Simulation summary

TaTi₇N₈ (Fm3̄m, No. 225), (100) slab by DFT (r2SCAN) -> E_ads of CO (r2SCAN) -1.246 eV